Calculated properties

Formula & Space group & Case & Functional & Remark & Result \\
\hline
Ni4ZrHf2Sb4 & No. 121 & - & r²SCAN & - & u_rms of Hf along c at 298 K 0.062 Å; r.m.s. amplitude of thermal vibration of Hf transverse to the c-axis at T = 298 K 0.062 Å; u_rms of Zr along c at 298 K 0.065 Å; r.m.s. amplitude of thermal vibration of Zr transverse to the c-axis at T = 298 K 0.062 Å; u_rms of Ni along c at 298 K 0.070 Å; r.m.s. amplitude of thermal vibration of Ni transverse to the c-axis at T = 298 K 0.070 Å \\
Ta4N5(001) deposited on B(01-12) & - & - & r²SCAN+rVV10 with HSE06 band edges & this method failed a lab check: a barrier's change between two metals on one substrate & n-type SBH 1.20 eV; p-type SBH 0.848 eV \\
Al4In3P4As3 & No. 160 & at 4 gigapascals & GGA-PBEsol & - & volume 22 Å³/atom \\
Ba3Pd4Cu4 & I-43m & - & r²SCAN & - & formation energy from the elements -0.3 eV per atom \\